First-principles data

## C15H13N3O5 (P-1)
r2SCAN+rVV10 shifted to the HSE06 gap results
refractive index n for 589 nm light polarised at 51° to the c axis: 1.54
n(589 nm) at 28° from the a axis: 2.28
refractive index n for 589 nm light polarised at 43° to the c axis: 2.45